First-principles data

Within r2SCAN+SOC, BaHfP$_{2}$ (space group R$\bar{3}$m) is found to have a unit cell volume (hexagonal axes, 12 atoms) of 294.5 Å³.
Within GGA-PBEsol, CaAuIn (space group Pnma) is found to have a cell volume (Z = 4) of 279.4 Å³.